Computed values

Q: What does WC give for Y<sub>2</sub>Co<sub>3</sub>RuGe<sub>4</sub> [P-4m2] (remark: doubtful; another spin order may be lower)?
A: The total spin moment is 0.79 μB per formula unit.

Task: estimate the r2SCAN result for Cr<sub>5</sub>Rh<sub>6</sub>Sb [C2/m].
Answer: magnetic moment 0.00 μB per formula unit

Q: What does r2SCAN give for CaAgSb [Pnma]?
A: The magnetic moment is 0.00 μB/formula unit.

Task: estimate the r²SCAN+rVV10 result for griceite (LiF).
Answer: magnetic moment 0.00 μB/formula unit